Calculated properties

Ba3Pt2Zn2As4 in P-3m1 | r2SCAN+rVV10 | zz component of the Zn electric-field-gradient tensor in its principal axis system -0.05 ×10²¹ V/m² | asymmetry parameter η of the Zn EFG tensor 0.00 | magnitude of C_Q(Zn) 0.138 MHz | Zn NQR frequency ν_NQR (highest line) 0.041 MHz
Rb2Mg3Br8 (rubidium magnesium bromide) in C2/m, No. 12 | r2SCAN+rVV10 | formation energy relative to the convex hull 37 meV/atom | atomization energy per atom 3.24 eV atom⁻¹ | crystal density 3.47 g/cm³